Calculated properties

germanium carbide (#65)
functional: GFN1-xTB (tight binding)
cell volume V: 135.1 Å³
number of atoms in the cell: 8

HgGaSbTe (R3m)
functional: r2SCAN+rVV10
cell volume V (hexagonal axes): 376.1 Å³
number of formula units Z: 3